Calculated properties

Formula  Space group  System  Theory  Result
monoclinic Mg8Ag2Au  C2/m  -  r2SCAN  calculated band gap with spin-orbit coupling 0.00 eV
CuIn5S8 thiospinel  -  -  r2SCAN  band centre from the valence band top (filled shells, S 3p) -2.98 eV
orthorhombic sodium bis(oxalate)borate (NaBC4O8)  Cmcm  (101) surface, top layer 2 O, then 2 O and 2 C  r2SCAN  surface energy 0.14 J/m²
monoclinic HgGa2Se2S2  C2  -  r2SCAN+rVV10  electron effective mass 0.19 electron masses
orthorhombic ScAlGe  Cmcm  -  r2SCAN  elastic constant (C44) 53.0 GPa; elastic constant (C55) 51.7 GPa; elastic constant (C66) 82.2 GPa
Pd9In2Sn  P4/mmm  -  r2SCAN  nearest neighbours (Pd–In) 2.82 Å; nearest neighbours (Pd–Pd) 2.82 Å; nearest neighbours (Pd–Sn) 2.82 Å
melilite-type Ba2MgGe2O7  -  antimony on the germanium site  r2SCAN with HSE06 band edges  zero phonon line (hole capture at charge 0) 3.35 eV; relaxation energy (hole capture at charge 0) 1.60 eV; mean phonon energy (hole capture at charge 0) 52 meV; lower bound on the Huang Rhys factor (hole capture at charge 0) 31.0; classical barrier to nonradiative capture (hole capture at charge 0) 0.48 eV; emission peak if radiative (hole capture at charge 0) 1.75 eV
rhombohedral PuHCl2  R3m  -  HSE06  calculated band gap 2.98 eV